r²SCAN+U run on Cs1 I6 In2 Np1 in R3, no. 146 finished: calculated bandgap = 2.10 eV
r2SCAN run on Pt4 Si4 Ti2 Zr1 in Imm2, no. 44 finished: calculated bandgap = 0.00 eV